Calculations on zinc-blende MgSe (space group F-43m) with r2SCAN+rVV10 yield a maximum longitudinal piezoelectric stress coefficient of 0.28 C/m², a maximum longitudinal piezoelectric strain coefficient of 5.5 pC/N, a g33,max of 90.3 mV m/N, a maximum shear-mode piezoelectric charge coefficient of 9.5 pC/N, a hydrostatic piezoelectric strain constant of 0.0 pC/N and a largest squared coupling factor of the longitudinal thickness mode of 1.6 %.